First-principles data

r²SCAN+SOC run on Fr5Rb3H8 in R-3m finished: spin splitting of the valence band = 0.00 meV, linear-in-k valence-band spin-splitting parameter = 0.00 eV Å, CB spin splitting = 0.00 meV, k-linear conduction-band spin-splitting coefficient = 0.00 eV Å
r²SCAN+SOC run on potassium pentaselenide in C2/m finished: spin splitting of the valence band = 0.00 meV, linear-in-k valence-band spin-splitting parameter = 0.00 eV Å, CB spin splitting = 0.00 meV, k-linear conduction-band spin-splitting coefficient = 0.00 eV Å
r²SCAN+SOC run on BaCaMgF6 in P-31c finished: spin splitting of the valence band = 0.00 meV, linear-in-k valence-band spin-splitting parameter = 0.00 eV Å, CB spin splitting = 0.00 meV, k-linear conduction-band spin-splitting coefficient = 0.00 eV Å
r²SCAN+SOC run on Cs4BeH6 in Cm finished: spin splitting of the valence band = 23 meV, CB spin splitting = 13 meV, k-linear conduction-band spin-splitting coefficient = 0.08 eV Å
r²SCAN+SOC run on C12H8BrF3N2O3 in P-1 finished: spin splitting of the valence band = 0.00 meV, linear-in-k valence-band spin-splitting parameter = 0.00 eV Å, CB spin splitting = 0.00 meV, k-linear conduction-band spin-splitting coefficient = 0.00 eV Å
r²SCAN+SOC run on rhenium tribromide in R-3m finished: spin splitting of the valence band = 0.00 meV, linear-in-k valence-band spin-splitting parameter = 0.00 eV Å, CB spin splitting = 0.00 meV, k-linear conduction-band spin-splitting coefficient = 0.00 eV Å
r²SCAN+SOC run on NaBaAsF6 in P312 finished: spin splitting of the valence band = 26 meV, CB spin splitting = 0.00 meV
r²SCAN+SOC run on C4H3CuI2N2 in P212121 finished: spin splitting of the valence band = 4 meV, CB spin splitting = 3 meV, k-linear conduction-band spin-splitting coefficient = 0.07 eV Å
r²SCAN+SOC run on C9H10ClNO3S in P-1 finished: spin splitting of the valence band = 0.00 meV, linear-in-k valence-band spin-splitting parameter = 0.00 eV Å, CB spin splitting = 0.00 meV, k-linear conduction-band spin-splitting coefficient = 0.00 eV Å
r²SCAN+SOC run on RbAgPdCl6 in P312 finished: spin splitting of the valence band = 35 meV, CB spin splitting = 0.00 meV
r²SCAN+SOC run on BeSnF4 in P21/m finished: spin splitting of the valence band = 0.00 meV, linear-in-k valence-band spin-splitting parameter = 0.00 eV Å, CB spin splitting = 0.00 meV, k-linear conduction-band spin-splitting coefficient = 0.00 eV Å
r²SCAN+SOC run on BaCa2Ge3O9 in P-1 finished: spin splitting of the valence band = 0.00 meV, linear-in-k valence-band spin-splitting parameter = 0.00 eV Å, CB spin splitting = 0.00 meV, k-linear conduction-band spin-splitting coefficient = 0.00 eV Å